LDA gives rhombohedral Ba2GaAl [R3m] a lowest zone-center optical phonon frequency (negative if imaginary) of 53.35 cm⁻¹.
PET-MAD-S 1.6+D3(BJ) (machine-learned potential) predicts that Ba4Se3Te [I4/mmm] has a lowest zone-center optical phonon frequency (negative if imaginary) of 49.77 cm⁻¹.
PBEsol gives cubic Mg2HfO4 [Fd-3m] (at 16 GPa) a lowest zone-center optical phonon frequency (negative if imaginary) of 132.2 cm⁻¹, an orientation-averaged phonon thermal conductivity at 300 K of 22.22 W m⁻¹ K⁻¹ and a direction-averaged lattice contribution to the thermal conductivity at 300 K with every element isotopically pure of 22.67 W m⁻¹ K⁻¹.
rVV10 predicts that HfSSe [P3m1] has a lowest zone-center optical phonon frequency (negative if imaginary) of 10.18 cm⁻¹.
r2SCAN predicts that B19 VPt [Pmma] (+4.5% uniaxial strain along [001], other dimensions held) has a lowest zone-center optical phonon frequency (negative if imaginary) of 76.99 cm⁻¹.
PET-OMat-S (machine-learned potential) predicts that monoclinic Ta3W2Mo [P2/m] has a lowest zone-center optical phonon frequency (negative if imaginary) of 94.06 cm⁻¹.
HSE12 predicts that GaAlS2Se [Cm] (+1% biaxial strain in the (100) plane, other dimensions held) has a lowest zone-center optical phonon frequency (negative if imaginary) of 90.90 cm⁻¹.
PET-OMAD-S (machine-learned potential) gives orthorhombic PtCuPTe2 [Cmc21] a lowest zone-center optical phonon frequency (negative if imaginary) of 44.01 cm⁻¹.